First-principles data

CaCrIrO6 [P-31c, No. 163] | DFT (r2SCAN) | electron effective mass for density of states calculations 4.8 m_0 | conduction band effective density of states Nc at room temperature 2.6e+20 cm^-3 | separation between the lowest conduction band and the next one of the same spin 0.00 eV | valence-band hole effective mass 4.4 m_0 | hole DOS mass mdh 8.6 m_0 | valence band effective density of states Nv at room temperature 6.4e+20 cm^-3
Na3UNp2S6 [C2/m] | DFT (r2SCAN) | electron effective mass for density of states calculations 1.3 m_0 | conduction band effective density of states Nc at room temperature 3.8e+19 cm^-3 | separation between the lowest conduction band and the next one of the same spin 0.13 eV | valence-band hole effective mass 4.1 m_0 | hole DOS mass mdh 8.0 m_0 | valence band effective density of states Nv at room temperature 5.6e+20 cm^-3
K3La3CeSe8 [R-3m, No. 166] | r²SCAN+rVV10 | electron effective mass for density of states calculations 29 m_0 | conduction band effective density of states Nc at room temperature 3.8e+21 cm^-3 | spacing of the two lowest CBs 0.15 eV | valence-band hole effective mass 2.7 m_0 | hole DOS mass mdh 6.5 m_0 | valence band effective density of states Nv at room temperature 4.2e+20 cm^-3
PrNdN2 [R-3m, No. 166] | DFT (r2SCAN) | electron effective mass for density of states calculations 0.36 m_0 | conduction band effective density of states Nc at room temperature 5.3e+18 cm^-3 | spacing of the two lowest CBs 4.89 eV | valence-band hole effective mass 0.42 m_0 | hole DOS mass mdh 1.3 m_0 | valence band effective density of states Nv at room temperature 3.6e+19 cm^-3